Within PBEsol+DMFT, AlIrMo6 (No. 200) is found to have an electronic heat capacity coefficient γ of 18.312 mJ/(mol K²).